First-principles data

Q: What does DFT-r2SCAN give for hexagonal KPtSb (potassium platinum antimonide) (P-6m2)?
A: The ρ_calc is 6.53 g/cm3, the cohesive energy per atom is 3.49 eV per atom and the N(E_F) is 0.77 per eV per atom.

Q: What does DFT-PBEsol give for trigonal Ru-Ag-Pt compound RuAgPt2 (P3m1)?
A: The ρ_calc is 16.57 g/cm3, the mean NN distance is 2.694 Å, the cell parameter a is 2.735 Å, the unit-cell parameter c is 9.270 Å and the ⟨d_NN⟩ (Pt site, 12-fold coordination) is 2.772 Å.

Q: What does DFT-r2SCAN give for tetragonal SmMnSbO (P4/nmm)?
A: The ρ_calc is 7.01 g/cm3 and the energy above the lowest-energy combination of other phases is -62 meV atom⁻¹.

Task: estimate the DFT-r2SCAN result for spinel CaY2S4.
Answer: ρ_calc 3.04 g/cm3, energy above the lowest-energy combination of other phases 43 meV atom⁻¹ and cohesive energy per atom 5.54 eV per atom
In experiments on CaY2S4 (Yb3S4 type, Pnma), the density is 3.48 g/cm³ (low-temperature modification, X-ray).

Task: estimate the DFT-r2SCAN result for tetragonal KFeHgAs (potassium iron mercury arsenide) (P4/nmm).
Answer: ρ_calc 6.10 g/cm3, cohesive energy per atom 2.55 eV per atom and N(E_F) 0.55 per eV per atom

Task: estimate the r2SCAN+rVV10 result for InSnTe (P-3m1).
Answer: ρ_calc 5.57 g/cm3, energy above the lowest-energy combination of other phases 16 meV atom⁻¹ and cohesive energy per atom 3.12 eV per atom

Task: estimate the r2SCAN+rVV10 result for monoclinic Tl2Cd3PoTe3 (P2_1/m).
Answer: ρ_calc 7.20 g/cm3, energy above the lowest-energy combination of other phases 41 meV atom⁻¹ and cohesive energy per atom 2.45 eV per atom

Q: What does r2SCAN+rVV10 give for RbNaPb2S3 (Cc)?
A: The ρ_calc is 4.85 g/cm3 and the cohesive energy per atom is 3.40 eV per atom.

Task: estimate the r2SCAN+rVV10 result for orthorhombic Rb3NbTe4 (rubidium niobium telluride) (Cmc2_1).
Answer: ρ_calc 4.24 g/cm3, energy above the lowest-energy combination of other phases 29 meV atom⁻¹ and cohesive energy per atom 3.37 eV per atom

Q: What does DFT-r2SCAN give for orthorhombic InS (indium sulfide) (Pbca)?
A: The ρ_calc is 4.69 g/cm3, the energy above the lowest-energy combination of other phases is 8 meV atom⁻¹ and the cohesive energy per atom is 3.37 eV per atom.
As measured, InS (Pnnm) has a density of 5.18 g/cm³.

Q: What does DFT-r2SCAN give for monoclinic Os3Be8B6 (osmium beryllium boride) (Cm)?
A: The ρ_calc is 8.57 g/cm3, the cohesive energy per atom is 5.50 eV per atom and the N(E_F) is 0.15 per eV per atom.

Q: What does DFT-r2SCAN give for rhombohedral ScZrN2 (scandium zirconium nitride) (R-3m)?
A: The ρ_calc is 5.82 g/cm3, the cohesive energy per atom is 6.92 eV per atom and the N(E_F) is 0.24 per eV per atom.

Q: What does DFT-PBE give for monoclinic NaGeTaO5 (C2/c)?
A: The ρ_calc is 5.52 g/cm3, the energy above the lowest-energy combination of other phases is -24 meV atom⁻¹ and the cohesive energy per atom is 5.85 eV per atom.

Q: What does DFT-r2SCAN give for Ir2P (Fm-3m)?
A: The ρ_calc is 16.16 g/cm3, the cohesive energy per atom is 6.35 eV per atom and the N(E_F) is 0.254 per eV per atom.
As measured, it has a density of 16.163 g/cm³ (x-ray).

Q: What does DFT-r2SCAN give for LiZrAs2 (P4/nmm)?
A: The ρ_calc is 5.82 g/cm3, the cohesive energy per atom is 4.18 eV per atom and the N(E_F) is 0.32 per eV per atom.

Q: What does DFT-r2SCAN give for hexagonal Au-Be compound AuBe55 (P-6)?
A: The ρ_calc is 2.52 g/cm3, the energy above the lowest-energy combination of other phases is 13 meV atom⁻¹, the cohesive energy per atom is 3.79 eV per atom and the N(E_F) is 0.07 per eV per atom.

Task: estimate the DFT-r2SCAN result for orthorhombic UCoH (uranium cobalt hydride) (Cmcm) (spin-restricted).
Answer: ρ_calc 13.42 g/cm3, cohesive energy per atom 4.18 eV per atom and N(E_F) 0.921 per eV per atom

Q: What does DFT-r2SCAN give for Sr2MgIrO6 (C2/m)?
A: The ρ_calc is 6.60 g/cm3, the energy above the lowest-energy combination of other phases is -74 meV atom⁻¹ and the cohesive energy per atom is 5.27 eV per atom.

Q: What does DFT-PBE give for orthorhombic Ca2CuSi3 (calcium copper silicide) (Fmmm)?
A: The ρ_calc is 3.09 g/cm3, the energy above the lowest-energy combination of other phases is -62 meV atom⁻¹, the cohesive energy per atom is 4.01 eV per atom and the N(E_F) is 0.16 per eV per atom.

Task: estimate the DFT-r2SCAN result for tetragonal RbAgO (rubidium silver oxide) (I4/mmm).
Answer: ρ_calc 4.76 g/cm3, energy above the lowest-energy combination of other phases -71 meV atom⁻¹ and cohesive energy per atom 3.01 eV per atom

Q: What does DFT-r2SCAN give for hexagonal Gd-Y-Pd compound Gd7Y3Pd6 (P-62m)?
A: The ρ_calc is 8.43 g/cm3, the energy above the lowest-energy combination of other phases is 59 meV atom⁻¹, the cohesive energy per atom is 4.69 eV per atom and the N(E_F) is 0.77 per eV per atom.

Q: What does DFT-r2SCAN give for RbKCeTaO5 (P4/nmm)?
A: The ρ_calc is 5.63 g/cm3, the energy above the lowest-energy combination of other phases is -34 meV atom⁻¹ and the cohesive energy per atom is 6.00 eV per atom.

Task: estimate the DFT-r2SCAN result for half-Heusler YPdBi.
Answer: ρ_calc 8.98 g/cm3, energy above the lowest-energy combination of other phases -144 meV atom⁻¹ and cohesive energy per atom 4.55 eV per atom

Task: estimate the DFT-r2SCAN result for tetragonal Mg2MnCuSi2 (magnesium manganese copper silicide) (P4/nmm).
Answer: ρ_calc 3.83 g/cm3, energy above the lowest-energy combination of other phases 59 meV atom⁻¹, cohesive energy per atom 3.51 eV per atom and N(E_F) 0.32 per eV per atom

Task: estimate the DFT-r2SCAN result for rhombohedral KVW3O12 (potassium vanadium tungsten oxide) (R3).
Answer: ρ_calc 5.19 g/cm3, energy above the lowest-energy combination of other phases 23 meV atom⁻¹ and cohesive energy per atom 6.10 eV per atom

Task: estimate the DFT-PBE result for orthorhombic Li2FeH5 (lithium iron hydride) (Cmcm).
Answer: ρ_calc 2.34 g/cm3, energy above the lowest-energy combination of other phases 59 meV atom⁻¹, cohesive energy per atom 2.63 eV per atom and N(E_F) 0.37 per eV per atom

Q: What does DFT-r2SCAN give for monoclinic Fe3OsSb8 (iron osmium antimonide) (P2/m)?
A: The ρ_calc is 8.77 g/cm3, the energy above the lowest-energy combination of other phases is 65 meV atom⁻¹, the cohesive energy per atom is 3.49 eV per atom and the N(E_F) is 0.31 per eV per atom.

Task: estimate the DFT-PBE result for orthorhombic AcOI (Pnma).
Answer: ρ_calc 6.65 g/cm3, energy above the lowest-energy combination of other phases 161 meV atom⁻¹ and cohesive energy per atom 5.32 eV per atom

Task: estimate the r2SCAN+D4 result for trigonal BiAl2Te2 (bismuth aluminum telluride) (P-3m1).
Answer: ρ_calc 5.15 g/cm3 and energy above the lowest-energy combination of other phases 28 meV atom⁻¹

Q: What does r2SCAN+rVV10 give for rhombohedral ThNI (R-3m)?
A: The ρ_calc is 7.85 g/cm3, the energy above the lowest-energy combination of other phases is 99 meV atom⁻¹ and the cohesive energy per atom is 6.19 eV per atom.

Task: estimate the DFT-r2SCAN result for C14 TaFe2.
Answer: ρ_calc 12.00 g/cm3, energy above the lowest-energy combination of other phases -11 meV atom⁻¹, cohesive energy per atom 5.85 eV per atom and N(E_F) 0.84 per eV per atom

Q: What does DFT-r2SCAN give for Ca4U2O9 (Cc)?
A: The ρ_calc is 5.83 g/cm3, the energy above the lowest-energy combination of other phases is 4 meV atom⁻¹ and the cohesive energy per atom is 6.46 eV per atom.